Calculations on PdAgAu in C2/m with r²SCAN yield an ε″ (interband, 3 eV) of 9.5 and an ε″ (interband, 5 eV) of 4.6.

Calculations on Pd2AuGa in P4/mmm with r²SCAN yield an ε″ (interband, 3 eV) of 7.9 and an ε″ (interband, 5 eV) of 5.4.

Calculations on hexagonal InMg3 in P63/mmc with r²SCAN yield an ε″ (interband, 0.5 eV) of 110, an ε″ (interband, 0.75 eV) of 79, an ε″ (interband, 1 eV) of 48, an ε″ (interband, 1.25 eV) of 62, an ε″ (interband, 1.5 eV) of 33 and an ε″ (interband, 2 eV) of 21.

With r²SCAN, we obtain for tetragonal Ir4LaZn8 in I4/mmm an ε″ (interband, 3 eV) of 13 and an ε″ (interband, 5 eV) of 7.6.

With r²SCAN, we obtain for orthorhombic CaGa10Mg2 in Fmmm an ε″ (interband, 3 eV) of 12 and an ε″ (interband, 5 eV) of 2.3.

With r²SCAN, we obtain for Zr6MnSe2 in P-62m an ε″ (interband, 3 eV) of 14 and an ε″ (interband, 5 eV) of 8.5.

Calculations on Ni2TiGa in P63/mmc with r²SCAN yield an ε″ (interband, 0.5 eV) of 14, an ε″ (interband, 0.75 eV) of 28, an ε″ (interband, 1 eV) of 39, an ε″ (interband, 1.25 eV) of 34, an ε″ (interband, 1.5 eV) of 31 and an ε″ (interband, 2 eV) of 20.

Calculations on hexagonal LaRhS in P-6m2 with r²SCAN yield an ε″ (interband, 3 eV) of 12 and an ε″ (interband, 5 eV) of 8.7.